- cubic SrTiO3 (Pm-3m), Ni on Ti's site: HSE06 (remark: further charges may be stable; The perfect crystal gains by a distortion that a defect or a carrier set off in another calculation, so it is probably unstable at 0 K, and these numbers are for the undistorted form) acceptor level (0/-1) above Ev 0.88 eV, acceptor level (0/-1) below Ec 2.46 eV, double acceptor level (-1/-2) above Ev 0.89 eV, double acceptor level (-1/-2) below Ec 2.44 eV
- Ba2SeS (R-3m), Cl_S center: HSE06 (remark: further charges may be stable) donor level (+1/0) above Ev 2.87 eV, donor level (+1/0) below Ec 0.04 eV
- InAl3As4 (P-43m), As vacancy: HSE06 (remark: further charges may be stable) triple acceptor level (-2/-3) above Ev 1.92 eV, triple acceptor level (-2/-3) below Ec 0.26 eV
- Ga2Pr4O9 (P2_1/c), Zr_Pr center, site 4e at 0.47 0.59 0.19: DD-RSH-CAM (remark: 4f levels left out) transition level (+1/-1) above Ev 5.72 eV, transition level (+1/-1) below Ec 0.94 eV
- Mg2GeSe4 (Pnma), Mn_Mg center, site 4a at 0 0 0: HSE06 donor level (+1/0) above Ev 0.33 eV, donor level (+1/0) below Ec 2.10 eV
- beta-germanium nitride, Al_Ge center: DD-RSH-CAM (remark: further charges may be stable) acceptor level (0/-1) above Ev 1.40 eV, acceptor level (0/-1) below Ec 3.03 eV
- wurtzite AlN (P63mc), Zn on Al's site: r²SCAN donor level (+1/0) above Ev -0.14 eV, acceptor level (0/-1) above Ev 0.55 eV [measured: AlN (wurtzite, P63mc): defect level above the valence band 740 meV (film, for Zn, acceptor, photoluminescence)]
- amorphous Si2N2O, Ru_Si center, mean over sites: r²SCAN (remark: the same calculation in HSE06 failed its lab check in oxides; a learned potential made the glass) double donor level (+2/+1) above Ev -0.63 eV, donor level (+1/0) above Ev 0.54 eV, acceptor level (0/-1) above Ev 1.59 eV, double acceptor level (-1/-2) above Ev 3.04 eV